Computed values

When Be1 Li2 Sn1 Te4 (I-4) (gap: HSE06, wavelength: 248, period: 100, width: 30, height: 180) is calculated with r²SCAN+rVV10 with the gap of HSE06, with independent particles, the index of refraction of the film at 248 nm is 2.78 and the thin-film extinction coefficient (k) at λ = 248 nm is 1.58.